Calculated properties

monoclinic As2BFeO6 (space group C2/c) was studied in r2SCAN+U+rVV10, where its hole effective mass at 20° from the a axis equals 3.2 m_0, its hole effective mass along [010] equals 6.6 m_0 and its hole eff. mass (20° from ab-plane normal) equals 10 m_0.
Within r2SCAN+U, Mg6ZnCoO8 (space group P4/mmm) is found to have an in-plane (ab) hole effective mass of 3.1 m_0 and a m*_h,∥c of 0.76 m_0.
monoclinic Br3Ca2O2 (space group C2/m) was studied in r2SCAN+rVV10, where its m*_h,∥c equals 2.1 m_0 and its hole effective mass along [010] equals 21 m_0.
Within r2SCAN+rVV10, orthorhombic MnTe (space group Pnma) is found to have a m_h* along a of 1.4 m_0, a hole effective mass along [010] of 1.6 m_0 and a m*_h,∥c of 1.7 m_0. Experiment gives MnTe (hexagonal, P63/mmc) a hole mass of 0.25 m_e (in the basal plane) and a hole mass of 1 m_e (along c, 80 K, p-type, low resistivity, infrared reflectance).
BaAlH4I (space group C2/m) was studied in r2SCAN meta-GGA, where its hole effective mass at 5° from [101] equals 0.61 m_0, its hole effective mass along [010] equals 5.2 m_0 and its hole effective mass at 31° from [10−1] equals 7.1 m_0.
Within r2SCAN meta-GGA, orthorhombic CrInSe4Zn (space group Imma) is found to have a hole effective mass along [010] of 0.39 m_0, a m_h* along a of 4.8 m_0 and a m*_h,∥c of 6.1 m_0.
tetragonal Br7Cs2KMn2 (space group I4/mmm) was studied in r2SCAN+U+rVV10, where its in-plane (ab) hole effective mass equals 4.8 m_0 and its m*_h,∥c equals 4.8 m_0.
Within r2SCAN+U, BaCo3V2O8(OH)2 (space group R-3m) is found to have an in-plane (ab) hole effective mass of 6.0 m_0.